CrSBr (No. 216) | r2SCAN+rVV10 | unit cell volume: 1056 Å³ | number of formula units Z: 16 | volume per atom: 21.99 Å³
W5MoN6 (P-6m2) | DFT-r2SCAN | unit cell volume: 122.8 Å³ | number of atoms in the cell: 12 | volume per atom: 10.24 Å³
Pb16CuZr12Ti3O48 (No. 1) | DFT-r2SCAN | conventional cell volume (80 atoms): 1123 Å³
Zn4RhNi (No. 139) | DFT-r2SCAN | volume of the unit cell (12 atoms): 187.8 Å³
Ga2MoWO8F2 (No. 115) | DFT-r2SCAN | unit cell volume: 183.0 Å³ | number of atoms in the cell: 14
body-centered cubic Pd | PW91 | volume of the unit cell (2 atoms): 30.86 Å³
TmAu2 (I4/mmm) | optB88-vdW | cell volume V (Z = 2): 122.5 Å³
Ca2V2O7 (C2/m) | PET-OMAD-S (machine-learned potential) | cell volume: 320.1 Å³ | number of atoms in the cell: 22
PbCdSnS3 (No. 156) | DFT-PBEsol | unit cell volume (6 atoms): 137.9 Å³ | volume per atom: 22.98 Å³
BeGa2Te2 (No. 115) | r2SCAN+rVV10 | unit cell volume: 537.4 Å³ | number of atoms in the cell: 20
FeRh6B3 (No. 36) | DFT-r2SCAN | cell volume V: 459.2 Å³ | number of atoms in the cell: 40
Hf3Zr2TiSn2 (No. 69) | DFT-PBEsol | cell volume V (32 atoms): 658.1 Å³
W2IrRh3Al2 (No. 107) | PET-MAD-S 1.6 (machine-learned potential) | conventional cell volume: 224.7 Å³ | number of atoms in the cell: 16
PO2 (No. 36) | r2SCAN+rVV10 | cell volume (24 atoms): 306.0 Å³ | volume per atom: 12.75 Å³
Sb4Te (No. 164) | r2SCAN+D4 | cell volume V: 1292 Å³ | number of atoms in the cell: 40 | volume per atom: 32.31 Å³
LiFeP2O7 (No. 4) | SevenNet-l3i5 (machine-learned potential) (remark: not the ground state) | conventional cell volume (Z = 2): 269.1 Å³
Ba2V2O7 (No. 2) | DFT-r2SCAN | unit cell volume (Z = 4): 721.2 Å³ | volume per atom: 16.39 Å³
Sc4SnN3 (P63/mmc) | DFT-r2SCAN | unit cell volume: 225.3 Å³ | number of atoms in the cell: 16
Ti2Cl3Br3 (No. 38) | rev-vdW-DF2 | unit cell volume: 412.4 Å³ | number of formula units Z: 2
KCuF5 (No. 4) | DFT-r2SCAN | cell volume V: 190.3 Å³ | number of atoms in the cell: 14 | volume per atom: 13.59 Å³
MoSiC2 (No. 156) | DFT-PBE | unit cell volume: 93.35 Å³ | number of atoms in the cell: 8
Ti7Au (No. 123) | DFT-PBEsol | conventional cell volume (8 atoms): 132.3 Å³ | volume per atom: 16.54 Å³
Ho2C2Te (No. 12) | DFT-HSE06 | unit cell volume: 193.2 Å³ | number of formula units Z: 2
Ba3SrBi2O (Immm) | DFT-PBEsol | volume of the conventional unit cell: 484.0 Å³ | number of atoms in the cell: 14
beta-NaFeO2-type MgSiN2 | DFT-PBE | unit-cell volume (16 atoms): 173.3 Å³
Zr2AgAuCd4 (Amm2) | DFT-r2SCAN | conventional cell volume: 324.2 Å³ | number of formula units Z: 2
PbCdOCl2 (No. 62) | DFT-r2SCAN | volume of the unit cell: 439.0 Å³ | number of atoms in the cell: 20
Mo3S5Te (No. 8) | rVV10 | volume of the conventional unit cell: 359.1 Å³ | number of formula units Z: 2 | volume per atom: 19.95 Å³
RhBi3 (No. 62) | r2SCAN+D4 | unit cell volume (Z = 4): 433.9 Å³
BaPbZr2O6 (No. 123) | DFT-PBEsol | cell volume V (Z = 1): 144.7 Å³
Li2Ga2SeTe3 (Fmm2) | MACE-MPA-0 (machine-learned potential) | cell volume V: 851.9 Å³ | number of formula units Z: 4 | volume per atom: 26.62 Å³
beta-Sn (No. 141) | DFT-r2SCAN | unit-cell volume (4 atoms): 110.0 Å³